r2SCAN+rVV10 gives ScPSe2S2 (P-1) a mean on-site force constant Φii of Sc of 125 N/m, a mean on-site force constant Φii of P of 326 N/m, a mean on-site force constant Φii of Se of 131 N/m and a mean on-site force constant Φii of S of 152 N/m.
DFT-r2SCAN gives Cu2GeS3 (Cmc21) a mean on-site force constant Φii of Cu of 67 N/m, a mean on-site force constant Φii of Ge of 216 N/m and a mean on-site force constant Φii of S of 154 N/m.
DFT-r2SCAN predicts that LaMgSn2 (I-42m) has a mean on-site force constant Φii of La of 98 N/m, a mean on-site force constant Φii of Mg of 40 N/m and a mean on-site force constant Φii of Sn of 75 N/m.
DFT-r2SCAN gives tau-Ta2Ni21B6 a mean on-site force constant Φii of Ta of 185 N/m, a mean on-site force constant Φii of Ni of 188 N/m and a mean on-site force constant Φii of B of 170 N/m.